The (11-21) surface of Y3NiRh2 (P-3m1) (no spin) was studied in r2SCAN meta-GGA, where its vacuum work function equals 2.97 eV.
BaSnS3 (Cmcm, orthorhombic) was studied in r2SCAN+rVV10, where its Ba-site V_zz equals 6.50 ×10²¹ V/m², its electric field gradient asymmetry η at the barium nucleus equals 0.14, its magnitude of C_Q(Ba) equals 37.1 MHz, its highest zero-field quadrupole resonance frequency of the Ba nuclei equals 18.6 MHz, its Sn-site V_zz equals 1.95 ×10²¹ V/m² and its electric field gradient asymmetry η at the tin nucleus equals 0.50.
A P-on-Si antisite in chalcopyrite-type BeSiP2 was studied in r2SCAN with HSE06 band edges, where its (+1/0) CTL above the VBM equals 1.81 eV and its (+1/0) CTL below the CBM equals 0.06 eV.
BaPt6B4 (P-3m1, trigonal) was studied in r2SCAN meta-GGA, where its elastic stiffness constant C11 equals 214 GPa, its elastic stiffness constant C12 equals 162 GPa, its elastic stiffness constant C13 equals 112 GPa, its elastic stiffness constant C33 equals 440 GPa, its elastic stiffness constant C44 equals 28.4 GPa and its elastic stiffness constant C14 equals -0.8 GPa.
Within HSE06 hybrid DFT, FeCuS (P4/nmm, tetragonal) is found to have a min. optical phonon freq. at Γ (imag. as negative) of 64.46 cm^-1.
Within MACE-MPA-0 (machine-learned potential), Ni2ZnSb (Fm-3m, cubic) is found to have a compression modulus of 123 GPa.
La2YTe4 (I-42d, tetragonal) was studied in r2SCAN+rVV10, where its number of 5p electrons per tellurium atom in filled states equals 4.5 and its DOS-weighted average of E − E_F over occupied Te 5p states equals -4.00 eV.
Within HSE06 hybrid DFT, conduction-band electrons in ErHCl (R-3m, rhombohedral) is found to have a largest ratio of power factor to scattering time at room temperature of 3.4 ×10¹⁰ W/(m K² s), a largest ratio of power factor to scattering time at 600 K of 9.9 ×10¹⁰ W/(m K² s) and a largest ratio of power factor to scattering time at 900 K of 16 ×10¹⁰ W/(m K² s).